cubic Pt₄PdLa (F4̄3m, #216) by r2SCAN meta-GGA -> plasma frequency 3.90 eV, vF,rms 5.28 ×10⁵ m/s, ρ0 × λ 18.2 ×10⁻¹⁶ Ω m²
Cs2NaCrF6 (R-3m) by r2SCAN+U -> magnetic moment 0.30 μB per atom
cubic AuAgMgSc (F4̄3m, #216) by r2SCAN meta-GGA -> interband imaginary permittivity ε″ at 3 eV 6.6, interband imaginary permittivity ε″ at 5 eV 8.8
orthorhombic WSb₂ (Pnnm, #58) by WC -> theoretical energy gap 0.00 eV
tetragonal Pt₆NiCr (P4/mmm, #123) by r2SCAN+SOC -> magnetocrystalline anisotropy constant 1.14 MJ/m³, E_MCA 0.42 meV per magnetic atom
cubic InCuPtY (F4̄3m, #216) by r2SCAN meta-GGA -> ⟨V_Bader⟩(Y) 14.1 Å3, ⟨V_Bader⟩(Pt) 25.3 Å3, ⟨V_Bader⟩(Cu) 16.7 Å3, ⟨V_Bader⟩(In) 19.0 Å3
orthorhombic Al₂Si (Immm, #71) by r2SCAN meta-GGA -> rms Fermi velocity 15.52 10⁵ m/s
monoclinic RhBr₃ (C2/m, #12), at 2 GPa by HSEsol -> theoretical energy gap 2.45 eV